{"compound": "Ba2S3", "space_group": "I41md, #109", "method": "HSE06, with r2SCAN's spin-orbit correction", "calculated band gap in the photodiode [eV]": 2.57}
{"compound": "GeBrF", "space_group": "Pnma, #62", "system": "wavelength: 200, thickness: 2000, diameter: 50, bias: 3, gap: HSE06, bands: semilocal", "method": "HSE06, with r2SCAN's spin-orbit correction", "calculated band gap in the photodiode [eV]": 3.91}